{"compound": "In₄SbAsP₂", "space_group": "#82", "method": "r²SCAN+rVV10", "volume of the unit cell [Å³]": 451.4, "number of formula units Z": 2}
{"compound": "GaAlTe₂Se", "space_group": "#8", "method": "MACE-MPA-0 (machine-learned potential)", "volume of the unit cell [Å³]": 302.6, "number of atoms in the cell": 10}